First-principles data

- W7Ni intermetallic [Im-3m]: PBEsol+DMFT Sommerfeld constant 10.680 mJ/(mol K²)
- nickel gallium phosphide Ni5GaP [P4/mmm], (100) in-plane biaxial strain of -0.8%: PBEsol+DMFT Sommerfeld constant 3.304 mJ/(mol K²)
- ZrNbCN [Pmma], +1% biaxial strain in the (001) plane: PBEsol+DMFT Sommerfeld constant 1.860 mJ/(mol K²)
- tungsten molybdenum nitride W2Mo3N5 [P-6m2]: PBEsol+DMFT Sommerfeld constant 14.25 mJ/(mol K²)
- Co3CuO [Pm-3m]: PBEsol+DMFT Sommerfeld constant 152.85 mJ/(mol K²)
- PdCo2InSb [P3m1]: PBEsol+DMFT Sommerfeld constant 9.995 mJ/(mol K²)
- Fe3Co4 [R3]: PBEsol+DMFT Sommerfeld constant 111.09 mJ/(mol K²)
- Ni6AlTe2 [I4mm], -1.5% uniaxial strain along [001]: PBEsol+DMFT Sommerfeld constant 14.733 mJ/(mol K²)
- iron monoboride (FeB) [Cmcm], uniaxial ε_[010] = +1.5%, ε⊥ = 0: PBEsol+DMFT Sommerfeld constant 23.16 mJ/(mol K²) [experiment: unstrained FeB (Pnma): Sommerfeld coefficient 10.33 mJ/(mol K²)]
- ε-Ti2N [P42/mnm]: PBEsol+DMFT Sommerfeld constant 4.545 mJ/(mol K²)
- IrCo2 intermetallic [C2/m], (0 0 1) slab, thickness t = 5.8 Å: PBEsol+DMFT Sommerfeld constant 44.10 mJ/(mol K²)
- TiAu2 intermetallic [I4/mmm]: PBEsol+DMFT Sommerfeld constant 6.063 mJ/(mol K²)